Simulation summary

HfTaGe in I4/mmm; optB88-vdW; conventional cell volume: 223.1 Å³; number of atoms in the cell: 12
AlGaAg₂Se₄ in I4̄2m; r²SCAN+D4+SOC; unit cell volume (16 atoms): 390.0 Å³
GaIn₃O₆ in R3; SevenNet-0+D3(BJ) (machine-learned potential); cell volume V (hexagonal axes, 30 atoms): 365.7 Å³; volume per atom: 12.19 Å³
SiGeO₄ in I4̄m2; PET-OMAD-S (machine-learned potential); cell volume V: 114.6 Å³; number of formula units Z: 2
Ca2Pt4Zn3Ga in P-4m2; r2SCAN; volume of the conventional unit cell (Z = 1): 184.8 Å³; volume per atom: 18.48 Å³
WMo₃Cr₄N₈ in P3̄m1; r2SCAN (remark: doubtful); unit cell volume (16 atoms): 144.6 Å³; volume per atom: 9.040 Å³
Cd₂MgAs₂ in P3̄m1; r²SCAN+rVV10; unit-cell volume: 109.9 Å³; number of formula units Z: 1
ZrSi₅C₆ in P3m1; SevenNet-0 (machine-learned potential); unit cell volume: 136.5 Å³; number of formula units Z: 1